Calculations on Sn4GeSi7 (space group Pm) with GFN1-xTB (tight binding) yield a cell volume (12 atoms) of 302.1 Å³.